Q: What does MACE-MPA-0 (machine-learned potential) give for Pt2RhFe5 (space group No. 139)?
A: The unit cell volume (Z = 2) is 215.4 Å³.

Task: estimate the DFT-r2SCAN result for In8Cu2AuPd (space group No. 139).
Answer: unit cell volume (24 atoms) 521.6 Å³

Q: What does GFN1-xTB (tight binding) give for SnSi3 (space group No. 115)?
A: The unit cell volume is 194.5 Å³ and the number of atoms in the cell is 8.

Q: What does DFT-PBEsol give for Al4Cr (space group No. 229)?
A: The unit cell volume is 179.6 Å³ and the number of atoms in the cell is 10.

Q: What does r2SCAN+rVV10 give for Sc2BaB2O7 (space group No. 155)?
A: The unit cell volume (hexagonal axes) is 635.6 Å³ and the number of atoms in the cell is 36.

Task: estimate the SevenNet-0 (machine-learned potential) result for Au3Cr (space group No. 221).
Answer: unit cell volume (Z = 1) 69.79 Å³

Task: estimate the DFT-PBEsol result for TiHfGe2 (space group No. 38).
Answer: unit cell volume 135.2 Å³, number of atoms in the cell 8 and volume per atom 16.91 Å³

Q: What does DFT-PBEsol give for Sr2SH2 (space group No. 164)?
A: The unit cell volume is 101.6 Å³ and the number of atoms in the cell is 5.

Q: What does DFT (LDA) give for Ni2LaMgGe2 (space group No. 164)?
A: The unit cell volume is 101.2 Å³ and the number of atoms in the cell is 6.

Q: What does DFT-r2SCAN give for SnGa8In (space group No. 10)?
A: The unit cell volume (Z = 1) is 207.8 Å³.

Q: What does r2SCAN+rVV10 give for ThAuTlTe3 (space group No. 63)?
A: The unit cell volume (Z = 4) is 768.5 Å³.

Task: estimate the DFT-r2SCAN result for dichromium phosphide (space group No. 189).
Answer: unit cell volume 118.7 Å³, number of atoms in the cell 9 and volume per atom 13.19 Å³

Task: estimate the DFT-PBEsol result for Cs2NaTaS4 (space group Fddd).
Answer: unit cell volume (64 atoms) 2213 Å³ and volume per atom 34.58 Å³

Q: What does r2SCAN+rVV10 give for Zr2N2Po (space group No. 11)?
A: The unit cell volume is 189.0 Å³, the number of formula units Z is 2 and the volume per atom is 18.90 Å³.

Task: estimate the r2SCAN+rVV10 result for BeSO4 (space group I-4).
Answer: unit cell volume 135.1 Å³ and number of atoms in the cell 12

Q: What does rev-vdW-DF2 give for α-cadmium diphosphide?
A: The unit cell volume (Z = 4) is 287.3 Å³.

Task: estimate the r2SCAN+rVV10 result for hexagonal diamond silicon.
Answer: unit cell volume (4 atoms) 80.08 Å³ and volume per atom 20.02 Å³

Task: estimate the HSEsol result for zirconium disulfide (space group No. 11).
Answer: unit cell volume 118.1 Å³ and number of formula units Z 2

Q: What does r2SCAN+rVV10 give for BiAs3Te6 (space group No. 8)?
A: The unit cell volume (Z = 2) is 619.2 Å³.

Q: What does DFT-r2SCAN give for copper diselenide (space group No. 205)?
A: The unit cell volume is 230.6 Å³ and the number of atoms in the cell is 12.

Q: What does PET-MAD-S 1.6 (machine-learned potential) give for Sn2Pt4YCa (space group No. 187)?
A: The unit cell volume is 163.6 Å³, the number of formula units Z is 1 and the volume per atom is 20.45 Å³.

Task: estimate the r2SCAN+rVV10 result for niobium oxide dichloride (space group No. 5).
Answer: unit cell volume (Z = 4) 322.1 Å³

Q: What does MACE-MPA-0 (machine-learned potential) give for BeCd3TeSe3 (space group R3m)?
A: The unit cell volume (hexagonal axes) is 666.0 Å³, the number of atoms in the cell is 24 and the volume per atom is 27.75 Å³.

Q: What does SCAN give for NbNi3 (space group Pmmn)?
A: The unit cell volume is 96.19 Å³ and the number of formula units Z is 2.